| Formula | Symmetry | Functional | D(E_F) with spin-orbit interaction [per eV per atom] |
|---|---|---|---|
| Zr12PtIn3 | P4/mmm | DFT-r2SCAN | 0.96 |